| Compound | Symmetry | System | Functional | Result | experimental value |
|---|---|---|---|---|---|
| stannite Cu2CdGeTe4 | - | biaxially strained by +1.2% in the (001) plane | HSE | volume 29 Å³/atom | - |
| Bi4S3SeTe2 | R3m, #160 | - | rVV10 | lowest optical phonon at the zone centre (negative if imaginary) 17.89 cm⁻¹ | - |
| MgPt5P | P4/mmm, #123 | neutral vacancy on the Mg sublattice (VMg), μ_Mg at the Mg-rich limit | r²SCAN | unrelaxed formation energy 4.00 eV; change of net moment 0.0 μB | - |
| BGO (bismuth germanate) | - | - | PBE0 | isotropic shear modulus 44.0 GPa; isotropic Young's modulus 102 GPa; isotropic Poisson's ratio 0.157; elastic constant C11 109 GPa; elastic constant C12 19.6 GPa; elastic constant C13 19.6 GPa | C11 115.8 GPa (single crystal, 298 K), C12 27 GPa (single crystal, 298 K) |
| hemimorphite (Zn4Si2O7(OH)2·H2O) | - | - | B3LYP | elastic constant C33 124 GPa; elastic constant C44 19.6 GPa; elastic constant C66 26.4 GPa | - |
| hilgardite-type Eu2B5O9Cl | - | - | r²SCAN | energy above hull 0.0 meV/atom; cohesive energy 6.49 eV/atom; density 4.27 g/cm³ | density 4.3 g/cm³ (single crystal, measured density) |
| Mg2InCr3S8 | R-3m, #166 | - | r²SCAN | largest atomic moment 2.79 μB; magnetisation 0.00 T; lead of parallel spins over the best other order -7 meV per magnetic atom | - |
| rock-salt indium arsenide | Fm-3m, #225 | biaxially strained by -1% in the (001) plane | r²SCAN | lowest optical phonon at the zone centre (negative if imaginary) 103.7 cm⁻¹ | - |